Crystal & Symmetry & Case & Functional & Surface ionization energy [eV] \\
\hline
HgAs2 & P-3m1, No. 164 & (0001) surface, outermost layer As, subsurface As, from the bulk band edges & r2SCAN+rVV10 & 4.67 \\
ZrGe2O6 & C2/c & (110) surface, ending in O over O and Zr, from the bulk band edges & r²SCAN & 7.56 \\
Os2Mg4LiH13 & P6_3/mmc, No. 194 & (0001) surface, outermost layer MgH3, subsurface Os, from the bulk band edges & HSE & 5.95 \\
VMgCuO4 & Cmcm, No. 63 & (010) surface, outermost layer 2 O, subsurface Cu, from the bulk band edges & HSE & 6.76 \\